Simulation summary

Within r2SCAN+U, 6H-FeBaO3 is found to have a plasma energy ħω_p of 0.86 eV, a root-mean-square Fermi velocity of 1.21 ×10⁵ m/s, a ρ·λ of 95.9 ×10⁻¹⁶ Ω m², a smallest intraband plasma frequency of 0.32 eV, a maximum plasma frequency of 1.02 eV and a resistivity × MFP along the best axis of 70.1 ×10⁻¹⁶ Ω m².